{"compound": "TaTe4", "space_group": "P4/mcc", "method": "r2SCAN+SOC", "remark": "The undoped crystal's own electrons and holes change the coefficient by 10 μV/K or more up to 10²¹ per cm³ at 300 K, up to 10²¹ at 600 K and up to 10²¹ at 900 K, and the second set's often at heavier doping and lower temperature too. Those values, of which some even have their sign reversed, hang on the overlap, and on giving electrons and holes the same relaxation time. r2SCAN can close a real gap. HSE06 gives these bands no gap", "S_a (undoped, 300 K) [μV/K]": -17, "S_a (undoped, 600 K) [μV/K]": -31, "S_a (undoped, 900 K) [μV/K]": -37, "S_c (undoped, 300 K) [μV/K]": 3, "S_c (undoped, 600 K) [μV/K]": 5, "S_c (undoped, 900 K) [μV/K]": 7}